Calculations on Zn migration by the vacancy mechanism in CdZnSe2 (P-4m2) (charge: 2, path: the easiest) with r2SCAN+rVV10 on a learned potential's paths yield a migration barrier via the ion's own sites only of 1.29 eV.